Simulation summary

AuLi2Zr (F-43m) | DFT-r2SCAN | largest atomic moment 0.23 μB | magnetisation 0.12 T | size of the spin polarisation at Fermi level 12 % | lead of parallel spins over the best other order 9 meV per magnetic atom
O4RhV (Pnc2) | DFT-HSE06 | calculated band gap 1.30 eV
Pb2HfSnO6 (Pmm2), +2% biaxial strain in the (010) plane | DFT-r2SCAN | energy relative to the unstrained cell 8.371 meV/atom | mean in-plane stress, positive in tension 4.895 GPa
CuSr (P63/mmc) | r²SCAN+rVV10, from the Fermi surface | mean plasma frequency 3.93 eV
SiH2 (C2/m) | the Bethe-Salpeter equation (on r²SCAN's bands) | binding energy of the lowest singlet exciton by the Bethe-Salpeter equation 0.719 eV | height of the first bright exciton above the lowest singlet 0.000 meV | total oscillator strength of the first bright exciton 10.05 per nm³ | best-polarised oscillator strength of the first bright exciton 30.1 per nm³ | height of the lowest singlet exciton above the lowest triplet 274.4 meV
GeI2La2 (R-3m) | DFT-HSE06 | calculated band gap 0.65 eV
Bi3I2NaO4 (Amm2) | DFT-HSE06 | net magnetic moment 0.00 μB/atom
AlCa2Ni3 (R-3m) | DFT-r2SCAN | net magnetic moment 0.00 μB/atom
SnTe2Tl2 (Cm) | r²SCAN+rVV10 | density 7.83 g/cm³ | energy above competing phases 24 meV/atom | cohesive energy 2.93 eV/atom
Hf9Li2Mg4N14 (P-3m1) | r²SCAN+rVV10 | least plasma energy over polarisations 0.02 eV | share of sunlight that a flat surface absorbs 47 % | plasmonic quality −ε1/ε2 at 633 nm 2.15 | reflectance at 633 nm 34 % | transmittance of daylight through a film 10 nm thick 94 % | contrast of the reflectance between polarisations at 633 nm 86 points
H3O2P (Cmc21) | a switching path (energies and Berry phases in r²SCAN+rVV10) | ideal switching field 5.2 MV/cm
Ba2CoF6 (I4/mmm) | DFT-r2SCAN | largest atomic moment 2.54 μB | magnetisation 0.00 T